At the r²SCAN+rVV10 level, Ba2La4O2Sb3 [I4/mmm, no. 139] shows a spectral reflectance R(λ) at 450 nm of 35 %, a spectral reflectance R(λ) at 550 nm of 29 %, a spectral reflectance R(λ) at 633 nm of 23 % and a spectral reflectance R(λ) at 650 nm of 24 %.
According to DFT (r2SCAN), GdNi2 [Fd-3m] has a spectral reflectance R(λ) at 450 nm of 56 %, a spectral reflectance R(λ) at 550 nm of 57 %, a spectral reflectance R(λ) at 633 nm of 61 % and a spectral reflectance R(λ) at 650 nm of 61 %.